DFT results

Q: What does r2SCAN+rVV10 give for SnZrSeS3 in Pmn21?
A: The effective mass of electrons in the layer plane is 0.36 mₑ, the electron DOS mass mde is 1.8 mₑ, the effective density of states at the conduction band edge at 300 K is 6.3e+19 cm^-3, the splitting between the lowest and second-lowest conduction bands is 0.00 eV, the hole effective mass mp* is 1.0 mₑ and the in-plane hole effective mass m*h,∥ is 3.2 mₑ.

Q: What does r2SCAN+U+rVV10 give for Cd5MnBr12 in C2/m?
A: The effective mass of electrons in the layer plane is 0.30 mₑ, the electron DOS mass mde is 0.31 mₑ, the effective density of states at the conduction band edge at 300 K is 4.2e+18 cm^-3, the E(next same-spin CB) − E(lowest CB) is 0.54 eV, the hole effective mass mp* is 12 mₑ and the in-plane hole effective mass m*h,∥ is 9.5 mₑ.

Task: estimate the r2SCAN+rVV10 result for Ca(XeF2)4(AsF6)2 in P21.
Answer: effective mass of electrons in the layer plane 1.9 mₑ, electron DOS mass mde 2.3 mₑ, effective density of states at the conduction band edge at 300 K 8.9e+19 cm^-3, splitting between the lowest and second-lowest conduction bands 0.00 eV, hole effective mass mp* 47 mₑ and valence band DOS mass 18 mₑ